DFT results

## ZnNiY2 [P4/mmm, No. 123]
SevenNet-l3i5 (machine-learned potential) results
stiffness matrix element C44: 2.37 GPa
isotropic Poisson ratio (VRH): 0.432
polycrystalline P-wave velocity: 3.684 km/s
shear sound speed (polycrystalline): 1.274 km/s
Θ_D (elastic): 155.8 K

## Hf4Ru5Ga [P4/mmm]
MACE-MPA-0 (machine-learned potential) results
stiffness matrix element C44: 83.69 GPa
isotropic Poisson ratio (VRH): 0.289
polycrystalline P-wave velocity: 5.045 km/s
shear sound speed (polycrystalline): 2.747 km/s
Θ_D (elastic): 359.1 K

## SnInPS6 [R3, No. 146]
MACE-MPA-0 (machine-learned potential) results
stiffness matrix element C44: 15.43 GPa
isotropic Poisson ratio (VRH): 0.314
polycrystalline P-wave velocity: 4.404 km/s
shear sound speed (polycrystalline): 2.295 km/s
Θ_D (elastic): 276.0 K

## Cd2Ba2As2O [I4/mmm, No. 139]
MACE-MPA-0 (machine-learned potential) results
stiffness matrix element C44: 16.76 GPa
isotropic Poisson ratio (VRH): 0.305
polycrystalline P-wave velocity: 3.487 km/s
shear sound speed (polycrystalline): 1.848 km/s
Θ_D (elastic): 206.8 K

## Al3MoTi4 [I4/mmm, No. 139]
PET-OMat-S (machine-learned potential) results
stiffness matrix element C44: 93.13 GPa
isotropic Poisson ratio (VRH): 0.360
polycrystalline P-wave velocity: 6.114 km/s
shear sound speed (polycrystalline): 2.861 km/s
Θ_D (elastic): 379.9 K

## ordered Cd0.8Mg0.2Se [I-4, No. 82]
MACE-MPA-0 (machine-learned potential) results
stiffness matrix element C44: 20.14 GPa
isotropic Poisson ratio (VRH): 0.347
polycrystalline P-wave velocity: 3.439 km/s
shear sound speed (polycrystalline): 1.663 km/s
Θ_D (elastic): 179.9 K

## ordered MgSe0.5Te0.5 [R-3m, No. 166]
PET-OMAD-S (machine-learned potential) results
stiffness matrix element C44: 38.58 GPa
isotropic Poisson ratio (VRH): 0.234
polycrystalline P-wave velocity: 4.670 km/s
shear sound speed (polycrystalline): 2.751 km/s
Θ_D (elastic): 319.5 K

## CuRuW2 [P4/mmm, No. 123]
PET-OMat-S (machine-learned potential) results
stiffness matrix element C44: 140.0 GPa
isotropic Poisson ratio (VRH): 0.317

## Ta2HfMoP4 [P3m1]
PET-MAD-S 1.6 (machine-learned potential) results
stiffness matrix element C44: 152.6 GPa
isotropic Poisson ratio (VRH): 0.219
polycrystalline P-wave velocity: 5.514 km/s
shear sound speed (polycrystalline): 3.306 km/s
Θ_D (elastic): 433.4 K

## Pd2BaAsSb [I4/mmm, No. 139]
PET-OMAD-S (machine-learned potential) results
stiffness matrix element C44: 39.51 GPa
isotropic Poisson ratio (VRH): 0.319
polycrystalline P-wave velocity: 3.950 km/s
shear sound speed (polycrystalline): 2.038 km/s
Θ_D (elastic): 241.3 K

## Ni7AlGe2 [I4/mmm]
PET-OMat-S (machine-learned potential) results
stiffness matrix element C44: 86.24 GPa
isotropic Poisson ratio (VRH): 0.349
polycrystalline P-wave velocity: 5.504 km/s
shear sound speed (polycrystalline): 2.648 km/s
Θ_D (elastic): 381.1 K

## Cd2CuV [P4/mmm, No. 123]
PET-OMat-S (machine-learned potential) results
remark: not the ground state
stiffness matrix element C44: 47.00 GPa
isotropic Poisson ratio (VRH): 0.312
polycrystalline P-wave velocity: 3.841 km/s
shear sound speed (polycrystalline): 2.006 km/s
Θ_D (elastic): 257.3 K

## CdSrCs2Sb2 [P-4m2, No. 115]
PET-OMAD-S (machine-learned potential) results
stiffness matrix element C44: 6.71 GPa
isotropic Poisson ratio (VRH): 0.283
polycrystalline P-wave velocity: 2.463 km/s
shear sound speed (polycrystalline): 1.355 km/s
Θ_D (elastic): 131.8 K

## Ba4HgPb2 [R-3m]
DFT (PBEsol) results
stiffness matrix element C44: 13.31 GPa
isotropic Poisson ratio (VRH): 0.257
polycrystalline P-wave velocity: 2.491 km/s
shear sound speed (polycrystalline): 1.425 km/s
Θ_D (elastic): 136.2 K

## Ga5In2N7 [R3m, No. 160]
MACE-MPA-0+D3(BJ) (machine-learned potential) results
stiffness matrix element C44: 49.76 GPa
isotropic Poisson ratio (VRH): 0.292
Vickers hardness (empirical model): 10.70 GPa
polycrystalline P-wave velocity: 6.146 km/s
shear sound speed (polycrystalline): 3.333 km/s
Θ_D (elastic): 476.1 K